{"formula": "frankdicksonite (BaF2)", "xc": "PET-OMAD-S (machine-learned potential)", "unit cell volume (12 atoms) [Å³]": 233.4, "volume per atom [Å³]": 19.45}
{"formula": "NiAuSi2", "sg": "#164", "xc": "r2SCAN meta-GGA", "unit cell volume [Å³]": 59.20, "number of formula units Z": 1}